Crystal & Space group & Theory & Current-weighted MFP at 300 K [nm] & Current spin polarization (majority spin positive) [%] \\
\hline
Fe3Co & P4/mmm & DFT-PBEsol & 24 & 77 \\
cubic ZnMn$_{2}$Se$_{4}$ & Fd$\bar{3}$m & DFT-PBEsol & 2.6 & 19 \\